Calculated properties

compound; space group; method; result
Pd12PtSn3; P4/mmm; r2SCAN meta-GGA; "energy above the ground-state hull 18 meV per atom; cohesive energy 4.41 eV/atom; Fermi-level density of states 0.44 per eV per atom; Sommerfeld parameter γ from the bare DOS at E_F 16.8 mJ/(mol K²); density 12.05 g/cm^3; DFT+SOC formation energy -0.368 eV/atom"
triclinic Mg4Ag2Zn2Ga; P-1; r2SCAN meta-GGA; "energy above the ground-state hull 112 meV per atom; cohesive energy 2.12 eV/atom; Fermi-level density of states 0.23 per eV per atom; Sommerfeld parameter γ from the bare DOS at E_F 4.95 mJ/(mol K²); density 5.24 g/cm^3"
tetragonal Ca2PdZn4Ge3; P-4m2; r2SCAN meta-GGA; "energy above the ground-state hull 55 meV per atom; cohesive energy 3.03 eV/atom; Fermi-level density of states 0.29 per eV per atom; Sommerfeld parameter γ from the bare DOS at E_F 6.9 mJ/(mol K²); density 5.95 g/cm^3"
Ba2Sr4Ca5; C2/m; r2SCAN meta-GGA; "energy above the ground-state hull 68 meV per atom; cohesive energy 1.91 eV/atom; Fermi-level density of states 0.89 per eV per atom; Sommerfeld parameter γ from the bare DOS at E_F 23.2 mJ/(mol K²); density 2.32 g/cm^3"
FeNi2PdN; P4/mmm; r2SCAN meta-GGA; "energy above the ground-state hull 0.0 meV per atom; cohesive energy 4.70 eV/atom; Fermi-level density of states 0.60 per eV per atom; Sommerfeld parameter γ from the bare DOS at E_F 7.05 mJ/(mol K²); density 8.89 g/cm^3"
orthorhombic CuTiTaS4; Imma; r2SCAN meta-GGA; "energy above the ground-state hull 48 meV per atom; cohesive energy 5.23 eV/atom; Fermi-level density of states 0.45 per eV per atom; Sommerfeld parameter γ from the bare DOS at E_F 7.42 mJ/(mol K²); density 5.56 g/cm^3; DFT+SOC formation energy -1.173 eV/atom"
orthorhombic Cr3Ni; Cmmm; r2SCAN meta-GGA; "energy above the ground-state hull 68 meV per atom; cohesive energy 3.71 eV/atom; Fermi-level density of states 0.68 per eV per atom; Sommerfeld parameter γ from the bare DOS at E_F 6.44 mJ/(mol K²); density 7.24 g/cm^3"
rhombohedral Ag2Al3; R-3m; r2SCAN meta-GGA; "energy above the ground-state hull 16 meV per atom; cohesive energy 3.32 eV/atom; Fermi-level density of states 0.27 per eV per atom; Sommerfeld parameter γ from the bare DOS at E_F 3.15 mJ/(mol K²); density 6.01 g/cm^3"
rhombohedral Sc4MgIr3; R-3m; r2SCAN meta-GGA; "energy above the ground-state hull 0.0 meV per atom; cohesive energy 5.81 eV/atom; Fermi-level density of states 0.32 per eV per atom; Sommerfeld parameter γ from the bare DOS at E_F 5.92 mJ/(mol K²); density 9.29 g/cm^3; DFT+SOC formation energy -0.896 eV/atom"
Sr3CoFe2O9; C2/m; r²SCAN+U; "energy above the ground-state hull 21 meV per atom; Fermi-level density of states 0.08 per eV per atom; Sommerfeld parameter γ from the bare DOS at E_F 2.7 mJ/(mol K²); density 5.60 g/cm^3"
tetragonal CrFe2AlC; P4/mmm; r2SCAN meta-GGA; "energy above the ground-state hull 124 meV per atom; cohesive energy 4.82 eV/atom; Fermi-level density of states 0.49 per eV per atom; Sommerfeld parameter γ from the bare DOS at E_F 5.80 mJ/(mol K²); density 6.01 g/cm^3"
Co3Ni7; C2/m; r2SCAN meta-GGA; "energy above the ground-state hull 18 meV per atom; cohesive energy 4.67 eV/atom; Fermi-level density of states 0.89 per eV per atom; Sommerfeld parameter γ from the bare DOS at E_F 21.0 mJ/(mol K²); density 9.21 g/cm^3"